Computed values

Compound  Space group  Method  Result
Au$_{2}$GeS$_{3}$  Cmc2$_{1}$, no. 36  r2SCAN+rVV10 and r2SCAN  electron–LO-phonon coupling constant α$_{e}$ 0.314; stabilisation energy of the electron polaron 10 meV; electron polaron effective mass 0.40 m0; valence-band Fröhlich constant 0.411; polaronic binding energy of a hole 13 meV; polaronic hole mass 0.65 m0
BaAl2SiS6  P1  r2SCAN  electron–LO-phonon coupling constant α$_{e}$ 2.26; stabilisation energy of the electron polaron 55 meV; electron polaron effective mass 0.69 m0; valence-band Fröhlich constant 4.42; polaronic binding energy of a hole 111 meV; polaronic hole mass 6.0 m0
La$_{2}$GeS$_{5}$  P2$_{1}$/c, no. 14  r2SCAN  electron–LO-phonon coupling constant α$_{e}$ 2.52; stabilisation energy of the electron polaron 81 meV; electron polaron effective mass 2.8 m0; valence-band Fröhlich constant 2.02; polaronic binding energy of a hole 64 meV; polaronic hole mass 1.5 m0
Mg$_{3}$B$_{7}$O$_{13}$F  R3c, no. 161  r2SCAN  electron–LO-phonon coupling constant α$_{e}$ 2.34; stabilisation energy of the electron polaron 244 meV; electron polaron effective mass 1.2 m0; valence-band Fröhlich constant 5.87; average ħω_LO 101 meV
WMoSe4  Cmm2  r2SCAN+rVV10 and r2SCAN  electron–LO-phonon coupling constant α$_{e}$ 0.025; stabilisation energy of the electron polaron 0.87 meV; electron polaron effective mass 0.74 m0; valence-band Fröhlich constant 0.029; polaronic binding energy of a hole 0.99 meV; polaronic hole mass 0.97 m0
calcium hafnium oxide (CaHfO$_{3}$)  Imma, no. 74  r2SCAN  electron–LO-phonon coupling constant α$_{e}$ 2.80; stabilisation energy of the electron polaron 189 meV; electron polaron effective mass 1.3 m0; valence-band Fröhlich constant 3.48; polaronic binding energy of a hole 238 meV; polaronic hole mass 2.6 m0
SrLaAsS  R3m, no. 160  r2SCAN+rVV10 and r2SCAN  electron–LO-phonon coupling constant α$_{e}$ 1.08; stabilisation energy of the electron polaron 32 meV; electron polaron effective mass 0.45 m0; valence-band Fröhlich constant 1.47; polaronic binding energy of a hole 44 meV; polaronic hole mass 1.0 m0
Cu$_{4}$CdZnSn$_{2}$S$_{8}$  P$\bar{4}$2m, no. 111  r2SCAN  electron–LO-phonon coupling constant α$_{e}$ 0.145; stabilisation energy of the electron polaron 4.8 meV; electron polaron effective mass 0.094 m0; valence-band Fröhlich constant 0.393; polaronic binding energy of a hole 13 meV; average ħω_LO 33 meV